Task: estimate the DFT (PBEsol) result for ScAlB2N4 (Pm).
Answer: one-third of the trace of the high-frequency dielectric tensor 6.147 and mean long-wavelength refractive index 2.479

Q: What does r2SCAN+D3(BJ) give for CdMgSe5Zn3 (R3m)?
A: The one-third of the trace of the high-frequency dielectric tensor is 5.936 and the mean long-wavelength refractive index is 2.436.

Q: What does DFT (PBEsol) give for BaBiCaF (P4/nmm) (remark: doubtful)?
A: The one-third of the trace of the high-frequency dielectric tensor is 7.424 and the mean long-wavelength refractive index is 2.725.

Task: estimate the N12 result for cadmium metastannate (Cmcm) (remark: doubtful).
Answer: one-third of the trace of the high-frequency dielectric tensor 5.207 and mean long-wavelength refractive index 2.282

Q: What does DFT (r2SCAN) give for O7P4Pd2S5 (P1)?
A: The one-third of the trace of the high-frequency dielectric tensor is 4.656 and the mean long-wavelength refractive index is 2.158.

Q: What does DFT (PBEsol) give for silver mercuric iodide (P-42m) (remark: doubtful)?
A: The one-third of the trace of the high-frequency dielectric tensor is 6.024 and the mean long-wavelength refractive index is 2.454.

Q: What does DFT (PBEsol) give for Ga2Li2SSeTe2 (P1)?
A: The one-third of the trace of the high-frequency dielectric tensor is 6.792 and the mean long-wavelength refractive index is 2.606.

Task: estimate the DFT (PBEsol) result for AsMg2Rb2Sb (P4mm) (remark: doubtful).
Answer: one-third of the trace of the high-frequency dielectric tensor 7.628, lattice thermal conductivity at 300 K, averaged over x, y and z 2.185 W/(m·K), phonon thermal conductivity κ_ph in the plane normal to c at 300 K 2.843 W/(m·K), lattice thermal conductivity in the c direction at 300 K 0.870 W/(m·K), orientation-averaged phonon thermal conductivity at 300 K for isotopically pure material 2.215 W/(m·K) and mean long-wavelength refractive index 2.762

Q: What does DFT (PBEsol) give for Rb2SiF2Cl4 (C2/m)?
A: The one-third of the trace of the high-frequency dielectric tensor is 2.470 and the mean long-wavelength refractive index is 1.571.

Task: estimate the DFT (r2SCAN) result for RbCsAg4P2 (I-4m2) (remark: doubtful).
Answer: one-third of the trace of the high-frequency dielectric tensor 7.154 and mean long-wavelength refractive index 2.675

Q: What does DFT (r2SCAN) give for Br4Cl2KNaTe (C2)?
A: The one-third of the trace of the high-frequency dielectric tensor is 3.216 and the mean long-wavelength refractive index is 1.794.

Q: What does DFT (PBEsol) give for BeGe2MgP3Sb (P1) (remark: doubtful)?
A: The one-third of the trace of the high-frequency dielectric tensor is 13.15 and the mean long-wavelength refractive index is 3.626.

Task: estimate the DFT (PBEsol) result for Pt3SiSn2Ti3 (P3m1) (remark: doubtful).
Answer: one-third of the trace of the high-frequency dielectric tensor 19.57, lattice thermal conductivity at 300 K, averaged over x, y and z 13.13 W/(m·K), phonon thermal conductivity κ_ph in the plane normal to c at 300 K 13.90 W/(m·K), lattice thermal conductivity in the c direction at 300 K 11.60 W/(m·K), orientation-averaged phonon thermal conductivity at 300 K for isotopically pure material 13.35 W/(m·K) and mean long-wavelength refractive index 4.424

Task: estimate the AK13 result for Al5C3N (P6_3mc) ((0001) plane strained biaxially by +2%, remaining dimensions unchanged).
Answer: one-third of the trace of the high-frequency dielectric tensor 6.467 and mean long-wavelength refractive index 2.543

Task: estimate the DFT (PBEsol) result for KNaTa2O6 (Amm2) (at 5 GPa).
Answer: one-third of the trace of the high-frequency dielectric tensor 5.360 and mean long-wavelength refractive index 2.315

Task: estimate the DFT (PBEsol) result for K2P2PbSn (P3m1) (remark: doubtful).
Answer: one-third of the trace of the high-frequency dielectric tensor 9.878 and mean long-wavelength refractive index 3.143

Q: What does DFT (r2SCAN) give for H2MgO2 (Cm)?
A: The one-third of the trace of the high-frequency dielectric tensor is 2.544 and the mean long-wavelength refractive index is 1.595.
As measured, H2MgO2 (brucite) has a refractive index of 1.559 (at 589 nm, single listed index). As measured, H2MgO2 (brucite, P-3m1) has an electronic permittivity of 2.5 (single crystal, along c, square of measured refractive index).

Task: estimate the DFT (r2SCAN) result for Be2Br6CsK (Cm) ((100) plane strained biaxially by +1.5%, remaining dimensions unchanged).
Answer: one-third of the trace of the high-frequency dielectric tensor 2.701 and mean long-wavelength refractive index 1.644

Task: estimate the HLE16 result for Ag2CdSe2SiTe2 (C2) (remark: doubtful).
Answer: one-third of the trace of the high-frequency dielectric tensor 6.175 and mean long-wavelength refractive index 2.485

Q: What does r2SCAN+D3(BJ) give for BrClF4K6 (C2/m)?
A: The one-third of the trace of the high-frequency dielectric tensor is 2.107 and the mean long-wavelength refractive index is 1.452.

Task: estimate the DFT (PBEsol) result for FrNbSSe3Tl2 (Cm).
Answer: one-third of the trace of the high-frequency dielectric tensor 6.736 and mean long-wavelength refractive index 2.595

Task: estimate the DFT (PBEsol) result for Li2SnTe3 (Imm2) (remark: doubtful).
Answer: one-third of the trace of the high-frequency dielectric tensor 8.400 and mean long-wavelength refractive index 2.898

Task: estimate the DFT (PBEsol) result for Cl2HfI4K2 (C2/m).
Answer: one-third of the trace of the high-frequency dielectric tensor 4.006 and mean long-wavelength refractive index 2.002